Computed values

| Compound | Space group | observed | Theory | Remark | ΔH<sub>f</sub> [eV/atom] |
|---|---|---|---|---|---|
| Cu1 Ni2 | #71 | - | PBEsol | - | 0.04 |
| Ba2 H6 Ru1 | #225 | - | HSE06 | doubtful: it includes the strain energy of another functional's geometry | -0.69 |
| Tl2SnTe3 | Pnma | - | r2SCAN+rVV10 | - | -0.32 |
| UN | Fm-3m | formation enthalpy = -294.6 kJ/mol (298 K) | vdW-DF3-opt2 | - | -1.49 |
| Br6 In2 Sn1 | #146 | - | r2SCAN+rVV10 | - | -0.86 |
| La1 N1 Ru2 Si2 | #139 | - | r2SCAN-L | - | -0.95 |
| Cu1 Sb3 Ti5 | #193 | - | r2SCAN | - | -0.55 |
| ordered Sr<sub>0.25</sub>Ca<sub>0.75</sub>SnO<sub>3</sub> | #6 | - | r2SCAN | - | -2.49 |